DFT results

Formula & Symmetry & System & Functional & Remark & Result \\
\hline
BaZn3As3 & Pm-3n & - & r2SCAN meta-GGA & - & Im ε$_{inter}$ at ħω = 3 eV 14; Im ε$_{inter}$ at ħω = 5 eV 5.7 \\
orthorhombic Ni$_3$(AsO$_4$)$_2$ & - & - & r2SCAN+U & - & compression modulus 151 GPa \\
C$_4$H$_8$Cl$_2$NpO$_3$ & C2/c & - & r2SCAN+rVV10 & - & Np-projected spin moment magnitude from a calculation with spin-orbit coupling 0.71 μB \\
Mn$_2$Co$_3$Al & Cmmm & - & MACE-MPA-0 (machine-learned potential) & - & volume per atom 11.8 Å^3/atom \\
ErH2(BH4) & P-3 & - & r2SCAN+rVV10 & - & formation energy -0.42 eV atom⁻¹ \\
BaLa$_5$Ga$_3$ & Pmc2$_1$ & - & r2SCAN meta-GGA & the magnetic order is undecided & maximum local moment m$_{max}$ 0.25 μB; net magnetization 0.08 T; modulus of the electron spin polarization P(E$_F$) 61 %; energetic preference for ferromagnetism over the lowest-lying alternative ordering 0.0 meV per magnetic atom \\
AgMgScF$_6$ & P$\bar{3}$1c & - & r2SCAN meta-GGA & - & highest polar longitudinal optical phonon frequency 582 cm^-1 \\
Hf$_2$ON$_2$ & I4/mmm & at 600 kelvin & r2SCAN meta-GGA & - & lattice thermal conductivity (κ$_l$) along [100] 14 W m⁻¹ K⁻¹; lattice thermal conductivity along the b axis 14 W m⁻¹ K⁻¹; lattice thermal conductivity along [001] 8.4 W m⁻¹ K⁻¹ \\
Y$_3$Cu$_2$Si$_4$ & C2/m & - & r2SCAN meta-GGA & - & single-crystal elastic constant C46 -7.2 GPa \\
RbBrO$_4$ & Pnma & - & r2SCAN meta-GGA & - & single-crystal elastic constant C44 4.9 GPa; single-crystal elastic constant C55 9.7 GPa; single-crystal elastic constant C66 9.8 GPa \\
MgSn2O3 & Cmcm & (100) surface & r2SCAN+rVV10 & - & surface ionization potential 4.70 eV \\
Zr2TaC & R-3m & - & r2SCAN with the coupling to phonons & - & γ (r2SCAN) 15.42 mJ/(mol K²) \\